Computed values

PBE run on Al3CuLa (I4mm, tetragonal) finished: net magnetic moment = 0.00 μB per formula unit
PBE run on Cr6GeSe (Pm-3, cubic) finished: total moment μ_tot = 0.00 μB per formula unit
r²SCAN run on CPa2Pb (R-3m, rhombohedral) finished: magnetic moment = 0.00 μB per formula unit
r²SCAN+U+rVV10 run on Fe11O12 (P-1, triclinic) finished: total spin moment = 0.00 μB per formula unit
AM05 run on Al3MnOs2 (Cmmm, orthorhombic) finished: net magnetisation per formula unit = 0.00 Bohr magnetons
r²SCAN+rVV10 run on Au2Sc (I4/mmm, tetragonal) finished: net magnetisation per formula unit = 0.00 Bohr magnetons
r²SCAN+U run on Cu2MnO6Ti (P1, triclinic) (remark: the magnetic order is undecided) finished: magnetic moment = 1.0 μB/formula unit
BEEF-vdW run on FePt3 (I4/mmm) (remark: not the ground state) finished: net moment = 0.00 μB/formula unit